Simulation summary

crystal	symmetry	case	method	remark	result
CrNpCl6	C2/m	-	r2SCAN+U+rVV10 shifted to the HSE06 gap	-	direct absorption onset at α = 10 μm⁻¹ 1.36 eV; maximum theoretical PV efficiency for a 0.5-micrometer-thick absorber (direct absorption only) 30.4 %
SnNb2O6	C2/c	Sn vacancy	r2SCAN with HSE06 band edges	-	number of unpaired electrons per defect of charge 0 0.00; number of unpaired electrons per defect of charge -1 1; number of unpaired electrons per defect of charge -2 0.00
hexagonal antiperovskite Ba3SbN	P63/mmc	at 300 K	r2SCAN+rVV10	-	median speed of the phonons responsible for heat conduction along the hardest heat-flow direction 1.2 km s⁻¹; median τ<sub>ph</sub> (heat carriers, lowest-κ direction) 6.8 ps
silyl fluoride (SiH<sub>3</sub>F)	P2<sub>1</sub>/c, monoclinic	strained +2.25% in shear between [001] and [010]	r2SCAN+D4	-	m<sub>e</sub>* 0.91 mₑ
Mg(BF4)F	C2/c	holes	HSE06 + spin-orbit coupling	The holes are so heavy that they may hop rather than move in bands, which the calculation assumes	maximum PF/τ at 300 K 3.7 ×10¹⁰ W/(m K² s); maximum PF/τ at 600 K 2.9 ×10¹⁰ W/(m K² s); maximum PF/τ at 900 K 2.3 ×10¹⁰ W/(m K² s)
Sn3GeS4	Pm	-	r²SCAN	signs depend on the cell's orientation	second-order non-linear optical coefficient d12 63.3 pm/V; second-order non-linear optical coefficient d11 25.6 pm/V; second-order non-linear optical coefficient d32 15.3 pm/V; second-order non-linear optical coefficient d13 9.17 pm/V; second-order non-linear optical coefficient d33 -6.19 pm/V; second-order non-linear optical coefficient d31 5.28 pm/V
Sn<sub>2</sub>TaS<sub>2</sub> (tin tantalum sulfide)	P6<sub>3</sub>/mmc, hexagonal	-	HSE	-	computed E<sub>g</sub>^SOC 0.00 eV
CoBi<sub>12</sub>O<sub>20</sub> sillenite	-	-	r2SCAN+U	-	Bi 6s orbital occupancy per atom 1.7; bismuth 6s band centre (filled states only, valence band top at zero) -8.29 eV; Bi 6p orbital occupancy per atom 1.4; bismuth 6p band centre (filled states only, valence band top at zero) -3.51 eV; Co 3d orbital occupancy per atom 6.7; cobalt 3d band centre (filled states only, valence band top at zero) -5.09 eV
Sc2Ge2O7	Fd-3m	(100) surface	band alignment in G0W0 (on r2SCAN's bands)	-	surface G0W0 ionization potential 7.98 eV; depth of the G0W0 quasiparticle conduction band edge below the vacuum level 1.52 eV
TiSiGe	Amm2	-	HISS	-	computed VBM–CBM gap 0.00 eV
Pd(BF4)F	P4/n	-	r²SCAN	-	average on-site harmonic force constant for palladium 220 N/m; average on-site harmonic force constant for boron 566 N/m; average on-site harmonic force constant for fluorine 200 N/m
TlCoSbCl6	P312	-	r2SCAN+U+rVV10	-	absolute difference between majority- and minority-spin VBM energies 0.10 eV; spin splitting between the conduction band edges 0.91 eV